When tetragonal Y<sub>2</sub>Rh<sub>3</sub>ZnGa<sub>4</sub> (#115) is calculated with DFT-r2SCAN, the hyperbolic bandwidth is 0.00 eV and the average interband ε₂ between 800 and 2500 nm is 41. When Cd3BeS4 (I-42m) is calculated with DFT-r2SCAN, the ΔE<sub>hull</sub> is 32 meV atom⁻¹, the cohesive energy (E<sub>coh</sub>) is 3.23 eV per atom and the mass density is 4.47 g/cm^3.